crystal & space group & theory & Ta-site bond length averaged over the 7 nearest neighbours [angstrom] \\
\hline
zirconium tantalum silicide Zr3Ta5Si8 & #6 & DFT-r2SCAN & 2.671 \\